First-principles data

Within DFT-PBE, the Mg-La-Ni compound MgLa2Ni2 (space group P4/mbm, tetragonal) is found to have a total magnetization of 0.00 μB per formula unit.

praseodymium iron germanide (PrFe2Ge2) (space group I4/mmm, tetragonal) was studied in DFT-PBEsol (remark: doubtful), where its magnetic moment per formula unit equals 1.57 μB.

Within DFT-HSE06, lacunar spinel GaMo4S8 (space group F-43m, cubic) is found to have a total magnetic moment per formula unit of 1.00 μ_B.

RbTlTe2 (space group I-4) was studied in DFT-r2SCAN, where its magnetic moment equals 0.00 μB/formula unit.